r2SCAN+rVV10 gives a-As50Te30Sb20 (remark: a learned potential made the glass) a S_vib at T = 300 K of 5.36 k_B per atom and a ZPVE of 22.2 meV atom⁻¹. DFT (r2SCAN) predicts that trigonal Hf3ZrC2Te2 (P3m1, #156) has an E_hull of 52 meV atom⁻¹, a crystal binding energy relative to isolated atoms of 6.54 eV/atom, a total density of states (TDOS) at EF of 0.19 per eV per atom, a γ_bare of 3.52 mJ/(mol K²), a theoretical density of 10.61 g/cm^3 and an E_form (SOC) of -0.964 eV/atom. DFT (r2SCAN) predicts that Cu7In3 with 6/28 of the Cu sublattice occupied by Ni has a volume change on formation from the elements of -10.3 %, a formation enthalpy of -0.0628 eV/atom and a ΔE vs. competing phases of 0.030 eV/atom. DFT (r2SCAN) gives orthorhombic Ba2Sc2O5 (Pbam, #55) a phonon contribution to the entropy (T = 50 K) of 17.1 J/(mol K), a phonon contribution to the entropy (T = 100 K) of 59.4 J/(mol K), a phonon contribution to the entropy (T = 200 K) of 145.8 J/(mol K), a phonon contribution to the entropy (T = 298 K) of 214.2 J/(mol K), a phonon contribution to the entropy (T = 600 K) of 355.5 J/(mol K) and a phonon contribution to the entropy (T = 1000 K) of 467.1 J/(mol K). PBEsol+DMFT gives triclinic NbPt7 (P-1, #2) a Sommerfeld constant of 13.808 mJ/(mol K²). DFT (r2SCAN) gives Ni3Sn with 2/6 of the Sn sublattice occupied by Pb (remark: it fails the test of stability) a volume change on formation from the elements of -15.2 %, a formation enthalpy of -0.0462 eV/atom and a ΔE vs. competing phases of 0.064 eV/atom. DFT (r2SCAN) gives trigonal Sc2O2Te (P-3m1, #164) a third-law entropy at 298.15 K of 116.35 J/(mol K). PBEsol+DMFT gives monoclinic Co2NiPd (P2_1/m, #11) a Sommerfeld constant of 98.36 mJ/(mol K²). DFT (r2SCAN) gives monoclinic KHoW2O8 (potassium holmium double tungstate) (C2/c, #15) a phonon contribution to the entropy (T = 50 K) of 20 J/(mol K), a phonon contribution to the entropy (T = 100 K) of 72 J/(mol K), a phonon contribution to the entropy (T = 200 K) of 173 J/(mol K), a phonon contribution to the entropy (T = 298 K) of 254 J/(mol K), a phonon contribution to the entropy (T = 600 K) of 431 J/(mol K) and a phonon contribution to the entropy (T = 1000 K) of 576 J/(mol K). a learned potential, harmonic, on a structure that the potential relaxed and DFT didn't gives monoclinic KVWO6 (Cc, #9) an upper-to-lower edge frequency ratio of the lowest phonon band gap (machine-learning potential, 1 if no gap) of 1.07, a zero-point energy from a machine-learned potential of 69.8 meV atom⁻¹ and a vibrational entropy at 298 K from a machine-learning potential of 194.4 J/(mol K). DFT-PBEsol predicts that GaAl3As4 (Cm) has a minimum optical phonon frequency ω_min at the Γ point (imaginary modes negative) of 61.52 1/cm, a mean linear expansion coefficient α at 300 K of 3.687 ppm/K, a Gruneisen gamma at 300 K of 0.486, a molar heat capacity at constant pressure and 300 K of 179.28 J/(mol K) and a third-law entropy at 298.15 K of 235.20 J/(mol K). DFT (r2SCAN) gives V14WCr (Cmmm) an E_hull of 19 meV atom⁻¹, a crystal binding energy relative to isolated atoms of 4.80 eV/atom, a total density of states (TDOS) at EF of 1.41 per eV per atom, a γ_bare of 53.1 mJ/(mol K²), a theoretical density of 7.34 g/cm^3 and an E_form (SOC) of 0.001 eV/atom.